DFT results

DFT (r2SCAN) predicts that Sc4Pt4Si7 (space group I4/mmm) has a density of 7.97 g/cm³, an energy above competing phases of 185 meV/atom, a cohesive energy of 5.60 eV/atom and a states at Fermi level of 0.35 per eV per atom.
DFT (r2SCAN) predicts that Sr2Mg(BO3)2 (space group C2/m) has a density of 4.23 g/cm³, an energy above competing phases of -27 meV/atom and a cohesive energy of 6.21 eV/atom.
DFT (r2SCAN) gives Hf3Rh3Ge2Si (space group P-62m) a density of 11.72 g/cm³, an energy above competing phases of 4 meV/atom, a cohesive energy of 6.31 eV/atom and a states at Fermi level of 0.63 per eV per atom.
DFT (r2SCAN) predicts that WBeB (space group P4/nmm) has a density of 11.95 g/cm³, an energy above competing phases of 32 meV/atom, a cohesive energy of 6.30 eV/atom and a states at Fermi level of 0.25 per eV per atom.
DFT (r2SCAN) predicts that AgInS2 (space group Pna2_1) has a density of 4.83 g/cm³, an energy above competing phases of -31 meV/atom and a cohesive energy of 3.37 eV/atom. Experiment gives AgInS2 (chalcopyrite, I-42d) a density of 4.97 g/cm³.
DFT (r2SCAN) gives LuRh2In2 (space group I4/mmm) a density of 9.76 g/cm³, an energy above competing phases of 371 meV/atom, a cohesive energy of 4.37 eV/atom and a states at Fermi level of 0.45 per eV per atom.
r2SCAN+rVV10 predicts that K3ZnH5 (space group I4/mcm) has a density of 2.07 g/cm³, an energy above competing phases of -2 meV/atom and a cohesive energy of 2.12 eV/atom.
r2SCAN+rVV10 predicts that Cs3LuO3 (space group C2/m) has a density of 5.79 g/cm³, an energy above competing phases of 36 meV/atom and a cohesive energy of 4.40 eV/atom.
DFT (PBE) gives YLaTa2O8 (space group C2) a density of 7.463 g/cm³, a mean distance to the nearest neighbour of 1.987 Å, a lattice constant a of 7.154 Å, a lattice constant b of 11.31 Å, a lattice constant c of 5.146 Å and a β of the conventional cell of 129.9 °.
DFT (r2SCAN) predicts that LiRh2In (space group Fm-3m) has a density of 9.22 g/cm³, a cohesive energy of 4.06 eV/atom and a states at Fermi level of 0.506 per eV per atom.
r2SCAN+rVV10 predicts that AgScP2S6 (space group P-31c) has a density of 3.18 g/cm³, an energy above competing phases of -38 meV/atom and a cohesive energy of 4.08 eV/atom.
DFT (r2SCAN) predicts that Nb5Fe9Be2Ga2 (space group P-6m2) has a density of 7.94 g/cm³, an energy above competing phases of 49 meV/atom, a cohesive energy of 4.98 eV/atom and a states at Fermi level of 0.71 per eV per atom.
r2SCAN+U+rVV10 gives NiMn2O4 (space group Fdd2) a density of 5.20 g/cm³ and an energy above competing phases of 70 meV/atom.
DFT (r2SCAN) predicts that LuThAsS (space group R3m) has a density of 9.21 g/cm³, an energy above competing phases of 56 meV/atom, a cohesive energy of 5.85 eV/atom and a states at Fermi level of 0.50 per eV per atom.
DFT (r2SCAN) gives Li3TaS4 (space group Pmn2_1) a density of 3.05 g/cm³ and a cohesive energy of 4.42 eV/atom.
r2SCAN+rVV10 gives K2NiS2 (space group Immm) a density of 3.01 g/cm³, an energy above competing phases of -13 meV/atom and a cohesive energy of 3.62 eV/atom.
DFT (r2SCAN) predicts that NaTaN2 (space group R-3m) has a density of 8.10 g/cm³ and a cohesive energy of 5.77 eV/atom.
r2SCAN+rVV10 gives NaTaF6 (space group R-3) a density of 4.60 g/cm³ and a cohesive energy of 5.33 eV/atom.
vdW-DF3-opt2 gives SnTaS2 (space group P6_3/mmc) a density of 7.25 g/cm³, an energy above competing phases of -32 meV/atom and a states at Fermi level of 0.27 per eV per atom. Experiment gives it a density of 7.31 g/cm³ (density from cell, neutron powder diffraction).
BEEF-vdW gives TiRe2Si (space group Fm-3m) a density of 13.13 g/cm³ and a states at Fermi level of 0.78 per eV per atom.
DFT (r2SCAN) gives Nb2CuGa3 (space group Cmcm) a density of 8.58 g/cm³, an energy above competing phases of -48 meV/atom, a cohesive energy of 4.61 eV/atom and a states at Fermi level of 0.19 per eV per atom.
DFT (r2SCAN) gives CaCeO3 (space group Pnma) a density of 5.13 g/cm³, an energy above competing phases of 88 meV/atom and a cohesive energy of 6.35 eV/atom.
DFT (PBE) predicts that Bi2TiO5 (space group Cmc2_1) has a density of 6.94 g/cm³, an energy above competing phases of -15 meV/atom and a cohesive energy of 5.17 eV/atom.
r2SCAN+rVV10 predicts that MgGe2Se2 (space group P-3m1) has a density of 4.63 g/cm³, an energy above competing phases of 13 meV/atom and a cohesive energy of 3.75 eV/atom.
r2SCAN+rVV10 gives Ce2In (space group P6_3/mmc) a density of 7.44 g/cm³ and a cohesive energy of 4.15 eV/atom.
DFT (r2SCAN) gives Ba2AlRuO6 (space group P-3m1) a density of 6.31 g/cm³, an energy above competing phases of -19 meV/atom and a cohesive energy of 5.66 eV/atom.
DFT (PBE) predicts that Tl5Ag9Se6 (space group P312) has a density of 8.07 g/cm³, an energy above competing phases of 66 meV/atom, a cohesive energy of 2.56 eV/atom and a states at Fermi level of 0.22 per eV per atom.
DFT (r2SCAN) predicts that LiP4 (space group C2/m) has a density of 2.26 g/cm³, an energy above competing phases of 81 meV/atom and a cohesive energy of 3.26 eV/atom.
DFT (r2SCAN) gives Ba3Rh7B6 (space group F222) a density of 8.13 g/cm³, a cohesive energy of 5.59 eV/atom and a states at Fermi level of 0.359 per eV per atom.
r2SCAN+rVV10 predicts that Na2CuAlP2 (space group Ibam) has a density of 3.10 g/cm³, an energy above competing phases of -24 meV/atom and a cohesive energy of 3.44 eV/atom.
DFT (PBE) predicts that cubic GaSb has a density of 5.30 g/cm³, an energy above competing phases of -166 meV/atom, a cohesive energy of 2.82 eV/atom and a states at Fermi level of 0.002 per eV per atom. In the lab, it shows a density of 5.619 g/cm³ (sphalerite) and a cohesive energy of 2.96 eV per atom (heats of formation).
DFT (PBE) gives Li2ScCu2Al (space group P3m1) (no spin) a density of 3.80 g/cm³, a cohesive energy of 3.20 eV/atom and a states at Fermi level of 0.42 per eV per atom.